Calculated properties

With r²SCAN, we obtain for OsO<sub>3</sub> (P6/mmm) a net magnetic moment of 0.00 μB per formula unit.

With r²SCAN, we obtain for VHf<sub>2</sub>TaO<sub>8</sub> (Cmm2) (remark: another spin order may be lower) a net magnetic moment of 2.00 μB per formula unit.

With r²SCAN, we obtain for Na2NiTe2 (Cmc21) a net magnetic moment of 0.00 μB per formula unit.

Calculations on Lu<sub>2</sub>HgS<sub>4</sub> (P-1) with r2SCAN+rVV10 yield a net magnetic moment of 0.00 μB per formula unit.

Calculations on Ru3Sn2S2 (R-3m) with r²SCAN yield a net magnetic moment of 0.00 μB per formula unit.

Calculations on VPd<sub>2</sub>Cu (I4/mmm) with r²SCAN yield a net magnetic moment of 0.00 μB per formula unit.

With r²SCAN, we obtain for ZrSnTe3 (Fddd) a net magnetic moment of 0.00 μB per formula unit.

With r2SCAN+rVV10, we obtain for CuIn2GeO6 (Pnma) a net magnetic moment of 0.00 μB per formula unit.

Calculations on K<sub>2</sub>LiOsO<sub>6</sub> (Fmm2) with r²SCAN yield a net magnetic moment of 0.00 μB per formula unit.

With LDA, we obtain for Sr<sub>2</sub>NiI<sub>6</sub> (C2/m) (remark: another spin order may be lower) a net magnetic moment of 1.79 μB per formula unit.

Calculations on NbNiB (Cmcm) with r²SCAN yield a net magnetic moment of 0.00 μB per formula unit.

Calculations on Cs3RbTc2O8 (C2/m) with r²SCAN yield a net magnetic moment of 2.00 μB per formula unit.

With r2SCAN+rVV10, we obtain for NiV<sub>2</sub>Se<sub>4</sub>S<sub>2</sub> (C2/m) a net magnetic moment of 0.00 μB per formula unit.

With r²SCAN, we obtain for V<sub>2</sub>CrPt<sub>9</sub> (P4/mmm) a net magnetic moment of 5.49 μB per formula unit.

With r2SCAN+rVV10, we obtain for half-Heusler LiMgAs a net magnetic moment of 0.00 μB per formula unit.

Calculations on Li<sub>3</sub>NbO<sub>4</sub> (Pmmn) with LDA yield a net magnetic moment of 0.00 μB per formula unit.

Calculations on scottyite (BaCu<sub>2</sub>Si<sub>2</sub>O<sub>7</sub>) with r2SCAN+U yield a net magnetic moment of 0.00 μB per formula unit.

Calculations on Ca3NbO5 (P-1) with r²SCAN yield a net magnetic moment of 0.00 μB per formula unit.

Calculations on La<sub>7</sub>Ga<sub>16</sub>MoO<sub>36</sub> (Cm) with r²SCAN (remark: the magnetic order is undecided) yield a net magnetic moment of 3.0 μB per formula unit.

Calculations on UNCl (C2/m) with r2SCAN+rVV10 yield a net magnetic moment of 2.00 μB per formula unit.

With r²SCAN, we obtain for double perovskite Sr<sub>2</sub>ScTaO<sub>6</sub> (P2<sub>1</sub>/c) a net magnetic moment of 0.00 μB per formula unit.

With optB88-vdW, we obtain for IrIn<sub>2</sub>BiO<sub>8</sub> (Cmmm) (remark: not the ground state) a net magnetic moment of 1.26 μB per formula unit.

Calculations on Hf<sub>5</sub>Rh<sub>3</sub> (P4/mmm) with r²SCAN yield a net magnetic moment of 0.00 μB per formula unit.

With r2SCAN+rVV10, we obtain for SbAsTe<sub>3</sub> (P2<sub>1</sub>/m) a net magnetic moment of 0.00 μB per formula unit.

With r²SCAN, we obtain for CuPt<sub>7</sub>N<sub>16</sub> (R-3) a net magnetic moment of 1.0 μB per formula unit.

Calculations on BaCdH4 (Cc) with r²SCAN yield a net magnetic moment of 0.00 μB per formula unit.

Calculations on LiCrGeO<sub>4</sub> (P4<sub>1</sub>22) with r2SCAN+U yield a net magnetic moment of 0.00 μB per formula unit.

Calculations on Be4WN4 (R3m) with r²SCAN yield a net magnetic moment of 0.00 μB per formula unit.

Calculations on Y<sub>2</sub>Al<sub>2</sub>O<sub>5</sub>Cl<sub>2</sub> (I4/mmm) with r2SCAN+D4 yield a net magnetic moment of 0.00 μB per formula unit.

Calculations on FeHPO3 (Pnma) with r2SCAN+U yield a net magnetic moment of 0.00 μB per formula unit.

With r²SCAN, we obtain for MgNiSn (Pnma) a net magnetic moment of 0.00 μB per formula unit.

With r²SCAN, we obtain for Li<sub>2</sub>HfVO<sub>4</sub> (P-1) a net magnetic moment of 0.00 μB per formula unit.